{"formula": "Li2TlAlO4", "sg": "I-42m", "xc": "r2SCAN", "energy above hull (E_hull) [meV/atom]": 37, "cohesive energy [eV atom⁻¹]": 4.61, "ρ_calc [g cm⁻³]": 5.59, "ΔEf with SOC [eV atom⁻¹]": -2.079}
{"formula": "TaNbVN3", "sg": "P-6, No. 174", "xc": "SevenNet-0 (machine-learned potential)", "incompressibility [GPa]": 257}
{"formula": "CuFeCl4", "sg": "P-42c, No. 112", "xc": "HSE06", "computed band-gap energy [eV]": 1.96}
{"formula": "Sr3AgBiO6", "sg": "R-3c, No. 167", "xc": "r2SCAN", "remark": "without LO-TO splitting", "top zone-centre optical mode [cm-1]": 581}